normal spinel Mg2SnO4; DFT (r2SCAN); volume of the unit cell (Z = 8) 630.0 Å³
CsBiO2 [No. 164]; DFT (r2SCAN); volume of the unit cell 283.1 Å³; number of formula units Z 3
NbNi5I2 [No. 139]; r2SCAN+rVV10; volume of the unit cell (Z = 2) 276.8 Å³
Ag8Mg16Ga7SbTe32 [I-42m]; HSEsol; volume of the unit cell (Z = 2) 4064 Å³
Li2Ni4As3P [No. 38]; DFT (r2SCAN); volume of the unit cell 290.5 Å³; number of atoms in the cell 20; volume per atom 14.53 Å³
KNa4I5 [Immm]; DFT-PBEsol; volume of the unit cell 698.0 Å³; number of formula units Z 2; volume per atom 34.90 Å³
CaSb2O4 [No. 135]; DFT (r2SCAN); volume of the unit cell 524.2 Å³; number of atoms in the cell 28
In2GaS4 [No. 156]; DFT (LDA); volume of the unit cell 160.0 Å³; number of formula units Z 1; volume per atom 22.86 Å³
Eu3AlP3 [No. 64]; PBE+U; volume of the unit cell (56 atoms) 1461 Å³
LaNi2Ga [No. 194]; DFT (LDA); volume of the unit cell (8 atoms) 137.2 Å³; volume per atom 17.15 Å³
HfZr3Pd2 [No. 42]; DFT (r2SCAN); volume of the unit cell 481.7 Å³; number of formula units Z 4
KSbSe2 [No. 6]; r2SCAN+rVV10; volume of the unit cell 122.0 Å³; number of formula units Z 1
Hf2Ir6B [No. 225]; DFT-PBEsol; volume of the unit cell (Z = 4) 513.7 Å³
TaNbCr4 [No. 119]; DFT (r2SCAN); volume of the unit cell 163.6 Å³; number of atoms in the cell 12
MgAl2Se2S2 [No. 166]; r2SCAN+rVV10; volume of the unit cell (hexagonal axes) 470.8 Å³; number of atoms in the cell 21; volume per atom 22.42 Å³
L12 PdAu3; DFT (r2SCAN); volume of the unit cell (Z = 1) 67.34 Å³
Li4TiTcO6 [No. 5]; DFT (r2SCAN); volume of the unit cell (Z = 2) 215.5 Å³
Ti4Mo [P21/m]; EAM (force field) (remark: doubtful: it relaxed to a cell whose proportions differ from the given one's by over 8%); volume of the unit cell 172.9 Å³; number of formula units Z 2; volume per atom 17.29 Å³
Ba2HfOS3 [No. 71]; LAK; volume of the unit cell (Z = 2) 346.5 Å³
PtS2Cl2 [No. 12]; r2SCAN+D3(BJ); volume of the unit cell 207.4 Å³; number of formula units Z 2; volume per atom 20.74 Å³
L12 Ni3Co; hybrid DFT (HSE06); volume of the unit cell (4 atoms) 44.32 Å³
LuNbS3O [No. 5]; DFT-PBEsol; volume of the unit cell (Z = 4) 462.8 Å³; volume per atom 19.28 Å³
Y4ZnC2Bi [P-6m2]; DFT (r2SCAN); volume of the unit cell 175.3 Å³; number of atoms in the cell 8
TlInSe2 [No. 12]; r2SCAN+rVV10; volume of the unit cell 2547 Å³; number of formula units Z 24; volume per atom 26.53 Å³
Be [No. 194]; PBEsol+D3(BJ); volume of the unit cell (2 atoms) 15.02 Å³
inverse trirutile Cr2WO6 [No. 136]; r2SCAN+U+rVV10; volume of the unit cell 185.8 Å³; number of formula units Z 2
Si2GeSn [No. 160]; PET-OMAD-S (machine-learned potential); volume of the unit cell (hexagonal axes) 288.2 Å³; number of formula units Z 3; volume per atom 24.02 Å³
ScZr2Ni [No. 63]; DFT (r2SCAN); volume of the unit cell 318.2 Å³; number of formula units Z 4; volume per atom 19.89 Å³
HgMg2S3 [Cm]; MACE-MPA-0 (machine-learned potential); volume of the unit cell 293.6 Å³; number of atoms in the cell 12
Ba2NiAs2 [No. 12]; DFT (r2SCAN); volume of the unit cell (Z = 4) 587.0 Å³
LiTlSnS2 [C2/m]; r2SCAN+rVV10; volume of the unit cell 489.2 Å³; number of atoms in the cell 20; volume per atom 24.46 Å³
rock salt NbC [No. 225]; PET-MAD-S 1.6 (machine-learned potential); volume of the unit cell 91.13 Å³; number of formula units Z 4